r2SCAN+rVV10 predicts that BeAlReO6 (P-421m) has a bulk modulus of 62 GPa.
r²SCAN gives PbB6O10 (C2) a density of 3.70 g/cm³, an energy above competing phases of 70 meV/atom and a cohesive energy of 6.41 eV/atom.
PBEsol with the coupling to phonons gives Rh2AgSn (Fm-3m) a Sommerfeld coefficient γ of 4.87 mJ/(mol K²).
r²SCAN predicts that NbIrAl (Cmcm) has a density of 11.21 g/cm³, an energy above competing phases of 92 meV/atom, a cohesive energy of 6.40 eV/atom and a states at Fermi level of 0.71 per eV per atom.
r²SCAN predicts that Co6RhPt (P-6m2) has a density of 11.45 g/cm³, a cohesive energy of 4.98 eV/atom and a states at Fermi level of 0.809 per eV per atom.
GGA-PBE predicts that BaFeF4 (Cmc21) has a density of 4.71 g/cm³, an energy above competing phases of 44 meV/atom and a cohesive energy of 4.80 eV/atom. In the lab, BaFeF4 (Cmc21) shows a density of 4.74 g/cm³.
PET-MAD-S 1.6 (machine-learned potential) predicts that Cd2MgS2Se (I-4m2) has a mean lattice thermal conductivity at 300 K of 7.295 W/(m K), a lattice thermal conductivity across the c axis at 300 K of 7.939 W/(m K) and a mean lattice thermal conductivity at 300 K with a single isotope of each element of 7.494 W/(m K).
r²SCAN predicts that ZrCuGe (I4/mmm) has a volume of 16.3 Å³ per atom.
GGA-PBE gives zinc-blende SiC (10 GPa) a mean electron mass of 0.29 electron masses. Measurements on SiC (cubic, F-43m) at ambient pressure find an electron mass of 0.345 m_e (average mass at X valley).
r²SCAN gives TaNbN2Cl2 (Pmm2) a net moment of 0.00 μB per atom.
r²SCAN gives KNaZnO2 (C2/m) a hole mass in the heaviest direction of 8.28 mₑ, a holes' distance to the next band at their edge of 0.20 eV, an electrons' least distance to the next band, among the states near their edge of 3.59 eV, a holes' least distance to the next band, among the states near their edge of 0.10 eV, a distance from the electrons' edge to the other spin's of 0.00 eV and a distance from the holes' edge to the other spin's of 0.00 eV.
r2SCAN+D4 gives TiMo2 (I4/mmm) a net moment of 0.00 μB per atom.
r²SCAN gives La2HgO2Se2 (P42/nmc) a density of 7.11 g/cm³, an energy above competing phases of -12 meV/atom and a cohesive energy of 5.24 eV/atom.
r2SCAN+rVV10 predicts that Cs2TeI6 (Fm-3m) has a density of 4.81 g/cm³, an energy above competing phases of -81 meV/atom and a cohesive energy of 2.37 eV/atom. Experiment gives it a density of 4.7 g/cm³ (cubic).
r²SCAN gives Li2HfF6 (P-31m) (remark: without LO-TO splitting) a top optical phonon of 591 cm⁻¹.
GGA-PBEsol predicts that D022 NbAl3 (I4/mmm) (+2% uniaxial strain along [110]) has a mean transverse strain of -0.244 %.
r2SCAN, from the elastic constants predicts that Eu3Be3AsP2 (P-62m) has a longitudinal sound speed of a polycrystal of 5.01 km/s, a shear sound speed of a polycrystal of 3.17 km/s and a Debye temperature from the elastic constants of 390 K.
r²SCAN predicts that Li2YbIn (Fm-3m) (remark: the magnetic order is undecided) has a largest atomic moment of 0.24 μB, a magnetisation of 0.00 T, a size of the spin polarisation at Fermi level of 0.0 % and a lead of parallel spins over the best other order of -2 meV per magnetic atom.
r²SCAN gives La13Sm3Mg4Cu4 (R3m) a density of 5.83 g/cm³ and a states at Fermi level of 1.15 per eV per atom.
a fit to the RPA's screening (on r2SCAN's bands) gives Tl2HgGeSe4 (I-42m) an inverse range of the screening of 1.20 Å⁻¹.
PBE0@PBE predicts that NaNCO (R3m) ((0001) in-plane biaxial strain of -1.5%) has a computed smallest direct gap of 6.916 eV.
LAK gives a Mo(W) center in delta-WN (1 of 18 replaced) a density of states within about 0.4 eV of the Fermi level of 0.514 states/eV per atom.
r²SCAN gives Na3Ni2O4I (P21/m) a density of 4.36 g/cm³, an energy above competing phases of 121 meV/atom and a cohesive energy of 3.81 eV/atom.
r²SCAN gives In2WO6 (P21212) a volume of 12.3 Å³ per atom.